Computed values

1. NiSiTeO6 (P312): r2SCAN+U atomic volume 10.1 Å3/atom
2. zirconium vanadium oxide (Zr9VO20) (P1): r2SCAN+U atomic volume 11.6 Å3/atom
3. B3AlNAs3 (P3m1): GGA-PBEsol atomic volume 13.4 Å3/atom
4. Sr6Bi2SbP (P21/c): r2SCAN+rVV10 atomic volume 39.4 Å3/atom